[DFT-r2SCAN] ordered Rb0.75Li0.25Pb (No. 63): electron density of states mass = 0.49 m_e, effective density of conduction states at 300 K = 8.7e+18 per cm³, distance to the next conduction band = 0.05 eV, hole mass = 0.28 m_e, hole density of states mass = 1.0 m_e, effective density of valence states at 300 K = 2.7e+19 per cm³
[DFT-r2SCAN] Ba4NpN5 (I4): electron density of states mass = 5.4 m_e, effective density of conduction states at 300 K = 3.2e+20 per cm³, distance to the next conduction band = 0.46 eV, hole mass = 1.0 m_e, hole density of states mass = 2.7 m_e, effective density of valence states at 300 K = 1.1e+20 per cm³